First-principles data

[r2SCAN] TiWCrMn (space group F-43m): imaginary part of the interband dielectric function at 3 eV = 28, imaginary part of the interband dielectric function at 5 eV = 19
[r2SCAN] Pd7PtAu4 (space group P-1): μ_Pt = 0.28 μ_B
[HSE06] C8H13I2NO (space group P21): calculated Eg = 3.53 eV
[r²SCAN+rVV10] PrHAt2 (space group R3m) (remark: 4f levels left out): hull distance = 0.0 meV per atom, mass density = 7.61 g/cm3, ΔEf with SOC = -1.158 eV atom⁻¹
[r2SCAN] Sr2Au (space group Pnnm) (remark: metallic, and in good metals electrons carry most of the heat): B/G = 2.09, longitudinal acoustic velocity = 2.74 km/s, transverse wave speed cT = 1.48 km/s, Debye-averaged speed of sound = 1.65 km/s, Debye temperature TD = 142 K, κ_min = 0.26 W m-1 K-1
[r²SCAN+U] YNi2InO7 (space group P4122): net magnetic moment μ = 0.00 Bohr magnetons per atom
[r²SCAN+rVV10] Ni (001)–LaPO4 (010) (monazite type) interface: interfacial distance = 1.96 Å
[r²SCAN with HSE06 band edges] CdSbS2Cl (space group Pnma), hydrogen interstitial (H_{i}): E(1+/1-) - E_VBM = 1.76 eV, E_CBM - E(1+/1-) = 0.65 eV
[OFR2] TiW2C2 (space group Immm): E_form = -0.37 eV atom⁻¹
[r²SCAN with hybrid band edges] amorphous Si0.8La0.2O1.38N0.35 on GaN (remark: a learned potential made the glass; this method failed a lab check: barrier for electrons): CBO (barrier for electrons) = 3.024 eV
[r²SCAN with HSE06 band edges] AgMg2InS4 (space group I-42m), hydrogen interstitial (H_{i}), defect formation energy minimized over growth conditions: formation energy at the VBM for charge state +1 = -0.12 eV, formation energy at the VBM for charge state -1 = 4.05 eV
[r²SCAN with HSE06 band edges] Li2CaGeO4 (space group I-42m), germanium antisite on the lithium site (Ge_{Li}): free-to-bound emission linewidth at room temperature (electron capture in charge state +2) = 0.78 eV
[r2SCAN] Sr2Ag6ZnIn (space group C2/m): imaginary part of the interband dielectric function at 3 eV = 2.9, imaginary part of the interband dielectric function at 5 eV = 3.6
[HSE06] Cs2Pb(OH)6 (space group R-3): calculated minimum direct energy gap = 3.93 eV, calculated Eg (with SOC) = 3.86 eV, calculated lowest direct energy gap with spin–orbit effects = 3.92 eV
[r²SCAN+D3(BJ)-ATM] laitakarite (Bi4Se3) (space group R-3m), [1-100] axis strained by -4.5%, remaining dimensions unchanged: calculated Eg = 0.00 eV
[r2SCAN] Ba3Pd8Ag (space group R3m): plasma frequency = 2.47 eV, Fermi-surface rms average of vF = 3.09 ×10⁵ m/s, resistivity–mean free path product (ρλ) = 26.4 ×10⁻¹⁶ Ω m², minimum plasma frequency = 2.28 eV, ωp,max = 2.56 eV, ρ0λ along the best axis = 25.4 ×10⁻¹⁶ Ω m²